C5H5FIN [P21/m, No. 11] / rVV10 / cell volume V: 348.1 Å³ / number of formula units Z: 2
lithium aluminum sulfate [C2/m, No. 12] / r2SCAN / cell volume V (24 atoms): 258.5 Å³
KLaNiN2 [Cmce, No. 64] / r2SCAN / cell volume V: 748.0 Å³ / number of atoms in the cell: 40
YSc2In3TeS5 [Cm, No. 8] / HSE06 / cell volume V: 655.8 Å³ / number of atoms in the cell: 24 / volume per atom: 27.33 Å³
Yb6Ni16Si7 [Fm-3m, No. 225] / r2SCAN / cell volume V (116 atoms): 1565 Å³
NaCuGa2O4 [P-6m2, No. 187] / PBEsol / cell volume V: 92.81 Å³ / number of atoms in the cell: 8
Cs3Nb2AsSe11 [Cc, No. 9] / PBE+D3 / cell volume V (68 atoms): 2095 Å³
tellurium trioxide [Im-3, No. 204] / r2SCAN+rVV10 / cell volume V: 383.4 Å³ / number of formula units Z: 8
AgLiZnTe2 [P3m1, No. 156] / r2SCAN / cell volume V (5 atoms): 124.3 Å³ / volume per atom: 24.86 Å³
Ba3NP [Pm-3m] / PBEsol / cell volume V (Z = 1): 149.7 Å³ / volume per atom: 29.95 Å³
SnMoS2Te2 [P-6m2, No. 187] / rev-vdW-DF2 / cell volume V: 141.8 Å³ / number of formula units Z: 1
CaCu5-type LaCu5 / r2SCAN / cell volume V: 93.12 Å³ / number of atoms in the cell: 6
Zr3Ti3Sn2Ge [P-62m, No. 189] / HISS+SOC / cell volume V (9 atoms): 176.5 Å³
NbFeIrNi [P2/m, No. 10] / PBEsol / cell volume V (Z = 1): 51.92 Å³
antifluorite Be2Si / LAK / cell volume V: 147.6 Å³ / number of atoms in the cell: 12 / volume per atom: 12.30 Å³
W2S3Se [P21/m, No. 11] / MACE-MPA-0+D3(BJ) (machine-learned potential) / cell volume V (12 atoms): 220.9 Å³
KScS2 [P-3m1] / rev-vdW-DF2 / cell volume V: 91.81 Å³ / number of atoms in the cell: 4
K2BeCl4 [P21/m, No. 11] / r2SCAN+rVV10 / cell volume V (14 atoms): 351.1 Å³ / volume per atom: 25.08 Å³
V2PdCu [P4/mmm, No. 123] / HSE06 / cell volume V (4 atoms): 52.57 Å³ / volume per atom: 13.14 Å³
SnPb3Ge4 [P3m1, No. 156] / BEEF-vdW / cell volume V: 267.3 Å³ / number of formula units Z: 1
cubic BaF2 [Fm-3m] / rVV10 / cell volume V (12 atoms): 239.6 Å³
CuAu-I GaAlAs2 / LDA / cell volume V: 89.21 Å³ / number of atoms in the cell: 4
Sc4SeS5 [Pmmm] / r2SCAN+rVV10 / cell volume V: 218.7 Å³ / number of formula units Z: 1
Co2IrSn [I4/mmm, No. 139] / r2SCAN / cell volume V (Z = 4): 223.8 Å³